Computed values

Task: estimate the hybrid DFT (HSE06) result for rhombohedral Sr6InCr(BO3)6 (R-3).
Answer: computed band gap 5.43 eV

Task: estimate the TPSS result for BaAsF (Cmcm) (remark: doubtful: it includes the strain energy of another functional's geometry).
Answer: ΔH_f -2.40 eV/atom

Q: What does r²SCAN+D3(BJ) give for a two-dimensional crystal of rhombohedral SbSeCl (R-3m) (2 ML)?
A: The cleavage energy is 0.29 J/m².

Task: estimate the PBEsol with the coupling to phonons result for monoclinic LiPd4O5 (P2/m).
Answer: electronic heat capacity coefficient γ_el 6.65 mJ/(mol K²)

Task: estimate the DFT (r2SCAN) result for tetragonal Sc5Ga4Al (P4/mmm).
Answer: ΔH_f -0.60 eV/atom

Task: estimate the DFT (r2SCAN) result for hexagonal NiPdP (P-62m).
Answer: plasma frequency ω_p 4.0 eV, Fermi velocity v_F (rms) 0.34 ×10⁶ m/s, spin-summed density of states at the Fermi energy 0.65 per eV per atom, electron-phonon coupling parameter λ_ep 0.59, transport e-ph coupling strength (λ_tr) 0.63 and phonon energy ħω where cumulative λ_tr(ω) reaches λ_tr/2 13 meV

Task: estimate the DFT (r2SCAN) result for tetragonal Ca2Pt3GaSi4 (P-4m2).
Answer: CIELAB lightness L* 75, redness (a*) 10, b* 3 and C* value in CIELAB color space 10

Task: estimate the DFT (r2SCAN) result for Ti2CoPd9 (P4/mmm).
Answer: average volume per atom 14.6 Å^3/atom

Q: What does DFT (r2SCAN) give for Cu2SnSe2S (Cmc21)?
A: The 44 component of the elastic stiffness tensor in Voigt notation is 19.5 GPa, the 55 component of the elastic stiffness tensor in Voigt notation is 21.8 GPa and the 66 component of the elastic stiffness tensor in Voigt notation is 25.1 GPa.

Q: What does r²SCAN+U give for YFeGe2O7 (C2/m)?
A: The n-type DOS effective mass is 28 m₀, the effective density of states for electrons at T = 300 K is 3.7e+21 cm⁻³, the gap to the next-higher conduction band in the same spin channel is 0.00 eV, the effective mass (holes) is 12 m₀, the DOS effective mass m*_DOS (holes) is 9.9 m₀ and the hole effective density of states (Nv) at 300 K is 7.8e+20 cm⁻³.

Task: estimate the DFT (r2SCAN) result for monoclinic Sn3Ge5 (Cm).
Answer: average DOS within approximately ±0.2 eV of the Fermi level 0.040 states/eV per atom

Q: What does r²SCAN with HSE06 band edges give for a native gold interstitial (Au(i)) in monoclinic AgAuO2 (P21/c) (in equilibrium with the host's decomposition products) (remark: further charges may be stable)?
A: The charge-state +2 formation energy (E_F at the VB maximum) is 0.92 eV, the charge-state +1 formation energy (E_F at the VB maximum) is 0.47 eV and the charge-state 0 formation energy (E_F at the VB maximum) is 2.20 eV.